First-principles data

* AgYOSe (space group No. 166): MACE-MPA-0 (machine-learned potential) volume of the unit cell (hexagonal axes, Z = 6) 458.7 Å³